Compound & Space group & Theory & Unit-cell volume (Z = 1) [Å³] \\
\hline
L12 MnPt3 & Pm-3m & PBEsol & 58.04 \\